| Compound | Symmetry | Method | Remark | Magnetic moment [μB per formula unit] |
|---|---|---|---|---|
| cubic Na3LaTa4O12 | Im-3 | DFT-PBEsol | - | 0.00 |
| orthorhombic Na2Cu2PH | Pmmn | DFT-HSE06 | - | 0.00 |
| Mn2Pt6B | Fm-3m | DFT-r2SCAN | - | 9.70 |
| Pd6CoAl2 | Fmmm | DFT-r2SCAN | another spin order may be lower | 2.56 |